Computed values

Formula  Symmetry  Case  Method  Remark  Result
Y$_{3}$RuZn  Fmmm  -  DFT (r2SCAN)  -  hull distance 31 meV atom⁻¹; cohesive energy (E$_{coh}$) 4.36 eV atom⁻¹; N(E$_{F}$) 0.75 per eV per atom; band value of the electronic specific heat coefficient 8.80 mJ/(mol K²); mass density 6.04 g cm⁻³
Ni$_{9}$Si$_{4}$B$_{2}$  I$\bar{4}$2m  -  DFT (r2SCAN)  -  hull distance 0.0 meV atom⁻¹; cohesive energy (E$_{coh}$) 5.32 eV atom⁻¹; N(E$_{F}$) 0.33 per eV per atom; band value of the electronic specific heat coefficient 11.7 mJ/(mol K²); mass density 7.25 g cm⁻³
FePdAl2  P4/mmm  -  PBEsol+DMFT  -  Sommerfeld parameter γ 2.536 mJ/(mol K²)
BaAl$_{2}$O(BO$_{3}$)$_{2}$  R32  -  r²SCAN, harmonic, at constant volume  -  r²SCAN-calculated harmonic lattice heat capacity C$_{v}$ at 298 K 187 J/(mol K)
CuBe$_{2}$GaSe$_{4}$  I$\bar{4}$2m  -  DFT (r2SCAN)  -  volume V at T = 300 K 19.63 Å^3/atom; mass density at 300 K 4.94 g cm⁻³; static bulk modulus B$_{0}$ 75 GPa; inverse compressibility at 0 K 74 GPa; inverse compressibility at 300 K 72 GPa; heat capacity at constant pressure (T = 300 K) 177.6 J/(mol K)
Ti2VS4Te2  P3m1  on the lattice of W2VS4Te2  PBEsol+DMFT  -  Sommerfeld parameter γ 40.320 mJ/(mol K²)
Mg$_{2}$PtCu$_{3}$  R$\bar{3}$m  -  DFT (r2SCAN)  -  hull distance 0.0 meV atom⁻¹; cohesive energy (E$_{coh}$) 3.84 eV atom⁻¹; N(E$_{F}$) 0.26 per eV per atom; band value of the electronic specific heat coefficient 3.66 mJ/(mol K²); mass density 8.20 g cm⁻³; DFT+SOC formation energy -0.374 eV atom⁻¹
Ca$_{2}$MgInN  P4/mmm  -  DFT (r2SCAN)  -  hull distance 125 meV atom⁻¹; cohesive energy (E$_{coh}$) 3.28 eV atom⁻¹; N(E$_{F}$) 0.56 per eV per atom; band value of the electronic specific heat coefficient 6.65 mJ/(mol K²); mass density 3.62 g cm⁻³
Cr4Ru8Be3Sn  Pm-3m  -  PBEsol+DMFT  -  Sommerfeld parameter γ 63.18 mJ/(mol K²)
Ru2FeGa  Fm-3m  -  DFT (r2SCAN)  -  hull distance 0.0 meV atom⁻¹; cohesive energy (E$_{coh}$) 5.25 eV atom⁻¹; N(E$_{F}$) 0.65 per eV per atom; band value of the electronic specific heat coefficient 6.08 mJ/(mol K²); mass density 10.32 g cm⁻³
SrNiRhAl5  Imm2  -  DFT (r2SCAN)  -  hull distance 26 meV atom⁻¹; cohesive energy (E$_{coh}$) 4.34 eV atom⁻¹; N(E$_{F}$) 0.39 per eV per atom; band value of the electronic specific heat coefficient 7.44 mJ/(mol K²); mass density 4.42 g cm⁻³
Ti$_{4}$CoIr  Cmmm  -  PET-OMat, harmonic, at constant volume, on a structure that the potential relaxed and DFT didn't  -  harmonic heat capacity at 298 K by a learned potential 137.4 J/(mol K)
Ag$_{3}$In (In → Sb substitution at 2 of 5 In sites)  -  -  DFT (r2SCAN)  it fails the test of stability  relative volume of formation -6.37 %; heat of formation (ΔH$_{form}$) 0.00130 eV/atom; E(compound) − E(competing phases) 0.060 eV/atom
Ba$_{2}$MgSbO$_{6}$  Fm$\bar{3}$m  -  DFT (r2SCAN)  -  hull distance 42 meV atom⁻¹; cohesive energy (E$_{coh}$) 5.01 eV atom⁻¹; N(E$_{F}$) 0.52 per eV per atom; band value of the electronic specific heat coefficient 12.3 mJ/(mol K²); mass density 6.24 g cm⁻³; DFT+SOC formation energy -2.465 eV atom⁻¹
Fe$_{2}$P$_{3}$Se  Pm  -  DFT (r2SCAN)  -  hull distance 75 meV atom⁻¹; cohesive energy (E$_{coh}$) 4.01 eV atom⁻¹; N(E$_{F}$) 0.16 per eV per atom; band value of the electronic specific heat coefficient 2.34 mJ/(mol K²); mass density 5.72 g cm⁻³
MgPd$_{2}$Sb  Fm$\bar{3}$m  -  DFT (r2SCAN)  -  hull distance 31 meV atom⁻¹; cohesive energy (E$_{coh}$) 3.71 eV atom⁻¹; N(E$_{F}$) 0.30 per eV per atom; band value of the electronic specific heat coefficient 2.80 mJ/(mol K²); mass density 8.72 g cm⁻³; DFT+SOC formation energy -0.584 eV atom⁻¹